r2SCAN meta-GGA predicts that Zn3Be11S13 (zinc beryllium sulfide) in #1 has a unit-cell volume of 418.5 Å³, a number of formula units Z of 1 and a volume per atom of 15.50 Å³. PET-OMat-S (machine-learned potential) predicts that MgHgZnTe3 in Imm2 has a unit-cell volume (12 atoms) of 402.5 Å³ and a volume per atom of 33.54 Å³.